{"formula": "CaPdCu2Si", "sg": "Imm2", "xc": "r2SCAN", "bulk modulus [GPa]": 98}
{"formula": "AgHf3Ti6S18", "sg": "P-3m1", "xc": "r2SCAN", "bulk modulus [GPa]": 34}